Computed values

| Formula | Space group | Theory | Result |
|---|---|---|---|
| tetragonal indium | I4/mmm | optPBE-vdW | unit-cell volume 56.60 Å³; number of atoms in the cell 2; volume per atom 28.30 Å³ |
| rhombohedral lanthanum gallate | - | DFT (PBE) | unit-cell volume (hexagonal axes, Z = 6) 365.7 Å³ |
| tetragonal gadolinium cuprate | I4/mmm | r2SCAN+rVV10 | unit-cell volume (14 atoms) 176.5 Å³; volume per atom 12.61 Å³ |
| trigonal SrGa2Ge2 | P-3m1 | r2SCAN meta-GGA | unit-cell volume 116.0 Å³; number of atoms in the cell 5; volume per atom 23.20 Å³ |
| tetragonal BaZn2Bi2 | I4/mmm | r2SCAN meta-GGA | unit-cell volume (10 atoms) 294.6 Å³; volume per atom 29.46 Å³ |
| LaY3Ni4O10 | Pm | r2SCAN meta-GGA | unit-cell volume (Z = 1) 212.8 Å³; volume per atom 11.82 Å³ |
| orthorhombic Ge5Si | Imm2 | PET-MAD-S 1.6 (machine-learned potential) | unit-cell volume (12 atoms) 268.8 Å³ |
| RuPd3Ge4 | Pm | DFT (PBEsol) | unit-cell volume (8 atoms) 123.2 Å³; volume per atom 15.40 Å³ |
| orthorhombic TaNF2 | Pnma | r2SCAN+rVV10 | unit-cell volume (Z = 4) 204.8 Å³; volume per atom 12.80 Å³ |
| delafossite CuGaO2 | R-3m | r2SCAN+rVV10 | unit-cell volume (hexagonal axes) 130.1 Å³; number of atoms in the cell 12 |
| trigonal MgLaNi2Sb2 | P-3m1 | mBEEF | unit-cell volume 118.4 Å³; number of atoms in the cell 6 |
| triclinic AlGaP2Te6Se2 | P1 | DFT (PBEsol) | unit-cell volume (12 atoms) 354.5 Å³ |
| L12 MnPt3 | - | r2SCAN meta-GGA | unit-cell volume 59.74 Å³; number of formula units Z 1; volume per atom 14.93 Å³ |
| monoclinic BaMg2Hg3O6 | C2/m | DFT (PBEsol) | unit-cell volume 381.5 Å³; number of formula units Z 2 |
| SrPtSe2 | C2/m | r2SCAN meta-GGA | unit-cell volume (160 atoms) 4237 Å³ |
| SrCe2ZnN4 | Cmcm | r2SCAN meta-GGA | unit-cell volume (Z = 4) 498.9 Å³; volume per atom 15.59 Å³ |
| monoclinic BaPbHgO2Br2 | Cm | DFT (PBEsol) | unit-cell volume 339.5 Å³; number of formula units Z 2 |
| Si3B4 | P-1 | r2SCAN meta-GGA | unit-cell volume (Z = 6) 533.8 Å³ |
| monoclinic TaNbCTe2 | C2/m | BEEF-vdW | unit-cell volume (Z = 4) 418.3 Å³; volume per atom 20.92 Å³ |
| hexagonal ZrWSe2Te2 | P-6m2 | r2SCAN+rVV10 | unit-cell volume (Z = 1) 147.4 Å³ |
| triclinic Li3Fe2TiO6 | P-1 | r2SCAN+U | unit-cell volume 110.2 Å³; number of formula units Z 1 |
| Tb2Mn3CoSi4 | C222 | PET-OMat-S (machine-learned potential) | unit-cell volume 310.0 Å³; number of atoms in the cell 20 |
| monoclinic Fe2O2(TeO3) | P21/c | r2SCAN+U | unit-cell volume (Z = 4) 404.2 Å³ |
| LiLa4Ni | F-43m | r2SCAN meta-GGA | unit-cell volume (96 atoms) 2896 Å³ |